Calculated properties

Q: What does r2SCAN meta-GGA give for SrPd5Si3 (No. 63)?
A: The volume-normalized absorption cross section of a small nanosphere in water (400–700 nm) is 22 μm²/μm³ and the volume-normalized absorption cross section of a small nanosphere in water (700–1350 nm) is 5.1 μm²/μm³.

Q: What does r2SCAN meta-GGA give for YSc2In (I-4m2)?
A: The volume-normalized absorption cross section of a small nanosphere in water (400–700 nm) is 21 μm²/μm³ and the volume-normalized absorption cross section of a small nanosphere in water (700–1350 nm) is 5.6 μm²/μm³.

Q: What does r2SCAN meta-GGA give for CoNiCuSi (F-43m)?
A: The volume-normalized absorption cross section of a small nanosphere in water (400–700 nm) is 23 μm²/μm³ and the volume-normalized absorption cross section of a small nanosphere in water (700–1350 nm) is 5.0 μm²/μm³.

Task: estimate the r2SCAN meta-GGA result for Sr2CuAg4Al5 (No. 38).
Answer: volume-normalized absorption cross section of a small nanosphere in water (400–700 nm) 15 μm²/μm³ and volume-normalized absorption cross section of a small nanosphere in water (700–1350 nm) 5.2 μm²/μm³